DFT results

HSE06 predicts that WSiO$_4$ (C2/m) has a calculated least direct gap of 1.80 eV, a density of 8.20 g/cm³ and an energy above competing phases of 132 meV/atom.
r2SCAN predicts that Eu(OH)$_2$·H$_2$O (P2$_1$/m) has a field gradient Vzz (Eu) of 2.28 ×10²¹ V/m², a field gradient's asymmetry (Eu) of 0.48, a quadrupole coupling size (Eu) of 49.8 MHz and a highest NQR line (Eu) of 14.3 MHz.
HSE06 gives CaRuO$_4$ (I4$_1$/amd) a sizes of the largest moments within atomic spheres (Ru) of 0.82 μB and a sizes of the largest moments within atomic spheres (O) of 0.17 μB.
r2SCAN gives Y$_4$CSe (C2/c) a volume of 25.8 Å³ per atom.
r2SCAN predicts that Hf8Rh3Ag (P4/mmm) has an interband ε2 (3 eV) of 16 and an interband ε2 (5 eV) of 9.0.
r²SCAN+rVV10 predicts that ordered BaAuAs$_{0.5}$P$_{0.5}$ (P$\bar{6}$m2) has an interband ε2 (3 eV) of 8.8 and an interband ε2 (5 eV) of 7.7.
r²SCAN+rVV10 gives a bilayer with MoSSe on top of In2Se3-tet a binding energy of 14.6 meV/Å², a spacing of 3.53 Å and an interface dipole of 0.0128 eV.
r2SCAN gives Co$_2$Ga (I4/mmm) a states at the Fermi level of 0.69 per eV per atom.
r²SCAN with HSE06 band edges predicts that a native zinc interstitial in LiNbO3-type ZnSnO$_3$ (remark: further charges may be stable) has a transition level above valence band (+2/+1) of 3.09 eV, a transition level below conduction band (+2/+1) of 0.05 eV, a transition level above valence band (+1/0) of 3.13 eV and a transition level below conduction band (+1/0) of 0.01 eV.
r2SCAN gives CrB-type ThIr an interband ε2 (0.5 eV) of 37, an interband ε2 (0.75 eV) of 21, an interband ε2 (1 eV) of 13, an interband ε2 (1.25 eV) of 12, an interband ε2 (1.5 eV) of 22 and an interband ε2 (2 eV) of 26.
r2SCAN gives Na$_{14}$LiBa$_{14}$N$_6$ (Fm$\bar{3}$m) an energy of formation of -0.34 eV per atom.
r2SCAN predicts that wolframite-type ScNbO$_4$ (P2/c) (biaxially strained by +3% in the (001) plane, cell otherwise fixed) has a lowest optical phonon at the zone centre (negative if imaginary) of 114.9 cm⁻¹, a mean electronic relative permittivity of 4.950 and a long-wavelength refractive index (mean over directions) of 2.225.
r²SCAN+rVV10 predicts that Li(110) (Im$\bar{3}$m) on TaGe$_2$(10$\bar{1}$0) (P6$_2$22), fit 4 has a work of separation of 2.34 J/m², a shortest distance across of 2.43 Å and a contact potential of -1.40 eV.
r2SCAN predicts that MnAuAl (P4/mmm) has a magnetisation of 0.93 T and a spin polarisation at Fermi level of -19 %.
HSE06 gives B6N5P (Pmm2) a calculated smallest direct gap of 1.347 eV.
r²SCAN with HSE06 band edges predicts that Na on Ca's site in cubic perovskite CsCaF3 (Pm-3m) (remark: further charges may be stable) has a zero phonon line (electron capture at charge 0) of 6.75 eV, a relaxation energy (electron capture at charge 0) of 2.84 eV, a mean phonon energy (electron capture at charge 0) of 43 meV, a lower bound on the Huang Rhys factor (electron capture at charge 0) of 66.1, a classical barrier to nonradiative capture (electron capture at charge 0) of 1.35 eV and an emission peak if radiative (electron capture at charge 0) of 3.91 eV.